Simulation summary

Calculations on Ba3Al4O9 (space group P-1) (at 600 kelvin) with r²SCAN yield a lattice thermal conductivity of 1.6 W m⁻¹ K⁻¹, a lattice thermal conductivity κl in the absence of isotopic disorder of 1.6 W m⁻¹ K⁻¹, a κ_lat (grain size 100 nm) of 1.4 W m⁻¹ K⁻¹, a lattice thermal diffusivity (D_lat) of 0.68 mm²/s, an isochoric volumetric heat capacity of 2.37 MJ/(m³ K) and a heat-capacity-weighted anharmonic phonon linewidth as a percentage of frequency of 4.2.